Computed values

Formula, Symmetry, Theory, Volume of the unit cell (10 atoms) [Å³]
LaNiIrGaGe, P4/nmm, LDA, 172.8